strontium lutetium copper sulfide (SrLuCuS<sub>3</sub>) (Cmcm)
functional: PBE
total magnetic moment: 0.00 μB per formula unit

yttrium aluminum carbide (Y<sub>2</sub>AlC) (P6<sub>3</sub>/mmc)
functional: r²SCAN
remark: the magnetic order is undecided
total magnetic moment: 0.25 μB per formula unit

Fr4USe4 (I-42m)
functional: r2SCAN+rVV10
total magnetic moment: 2.00 μB per formula unit

barium zinc plutonium oxide (Ba<sub>4</sub>ZnPu<sub>3</sub>O<sub>12</sub>) (P-1)
functional: r2SCAN+U
total magnetic moment: 4.0 μB per formula unit